Simulation summary

r2SCAN+U gives VNbEu2O6 [No. 14] an E_f of -3.18 eV/atom. r2SCAN+U predicts that V2MgK2O7 [No. 136] has an E_f of -2.56 eV/atom. r2SCAN+rVV10 predicts that RhPS4 [No. 2] has an E_f of -0.37 eV/atom. r2SCAN predicts that KCs5Sb2 [No. 187] has an E_f of -0.53 eV/atom. r2SCAN gives PuTbEu2O6 [No. 12] an E_f of -3.41 eV/atom. r2SCAN predicts that Rh2HfSc [No. 123] has an E_f of -0.99 eV/atom. r2SCAN+U gives Ni15O16 [R-3m] an E_f of -1.17 eV/atom. HSE06 predicts that AuRh6Co [No. 123] (remark: not the ground state; doubtful: it includes the strain energy of another functional's geometry) has an E_f of 0.06 eV/atom.